[HSE] triclinic GaAgCl3Br (P1, triclinic), uniaxially strained by -1% along [100]: calculated Eg = 4.65 eV
[HSE] monoclinic ZrAgTeO6 (C2/c, monoclinic): calculated Eg = 1.95 eV